crystal; space group; functional; result
CaLa14Sc; P4/mmm; r2SCAN meta-GGA; cell volume (Z = 1) 601.3 Å³
Hg2ZnSSe2; Cm; HSE06 hybrid DFT; "volume of the conventional unit cell 311.5 Å³; number of atoms in the cell 12"
Zr6PtSb2; P-62m; DFT (PBEsol); unit cell volume (9 atoms) 192.0 Å³
Fe4TiSi3; P4/mmm; r²SCAN-L; "unit cell volume (8 atoms) 86.33 Å³; volume per atom 10.79 Å³"
NiPt; Pm-3m; EAM (force field); "unit cell volume 24.63 Å³; number of atoms in the cell 2"
Ba2Si2Te; Fd-3m; r2SCAN meta-GGA; "unit cell volume 3327 Å³; number of formula units Z 16; volume per atom 41.59 Å³"
Fe3Cu; #225; DFT (PBEsol); unit cell volume (16 atoms) 180.3 Å³
MnAl2; #123; r2SCAN meta-GGA; "conventional cell volume 45.78 Å³; number of atoms in the cell 3"
Ag2InGe; Fm-3m; PET-OMat-S (machine-learned potential); "volume of the unit cell (16 atoms) 322.6 Å³; volume per atom 20.16 Å³"
Ag2Se; #225; r2SCAN meta-GGA; "unit-cell volume 261.3 Å³; number of atoms in the cell 12; volume per atom 21.77 Å³"
AuCuIn4; #123; DFT (PBEsol); "conventional cell volume 131.4 Å³; number of atoms in the cell 6"
Cs2Mo6Se3S3; #174; r²SCAN+rVV10; "cell volume V 342.3 Å³; number of formula units Z 1; volume per atom 24.45 Å³"
Ni2HfO5; #14; r²SCAN+U; "unit-cell volume 685.4 Å³; number of atoms in the cell 64"
Zr2Mg; #139; r2SCAN meta-GGA; volume of the conventional unit cell (6 atoms) 139.6 Å³
Ir3CuZn4; #63; DFT (PBEsol); "unit-cell volume (32 atoms) 423.1 Å³; volume per atom 13.22 Å³"
Hf2Os3Sb2; R3m; rev-vdW-DF2; unit-cell volume (hexagonal axes, 21 atoms) 388.7 Å³
La2RhAs2; #194; r²SCAN+rVV10; "cell volume 247.8 Å³; number of atoms in the cell 10; volume per atom 24.78 Å³"
PdPtTe2; #160; DFT (PBEsol); volume of the conventional unit cell (hexagonal axes, 12 atoms) 268.0 Å³
Al3As2Sb; I-4m2; SevenNet-0 (machine-learned potential); "cell volume (Z = 2) 305.7 Å³; volume per atom 25.47 Å³"
Sc5PtAu4; P4/mmm; PET-OMat-S (machine-learned potential); volume of the unit cell (Z = 1) 194.1 Å³
Sc2Te2Se; #119; SevenNet-0 (machine-learned potential); "unit cell volume 303.9 Å³; number of atoms in the cell 10"
Mn2Fe3; #12; DFT (PBEsol); "unit-cell volume (10 atoms) 102.4 Å³; volume per atom 10.24 Å³"
SrCaYRuO6; #4; r2SCAN meta-GGA; "conventional cell volume 264.4 Å³; number of formula units Z 2; volume per atom 13.22 Å³"
Rb2LiRhBr6; #164; r²SCAN+rVV10; unit cell volume (Z = 1) 288.2 Å³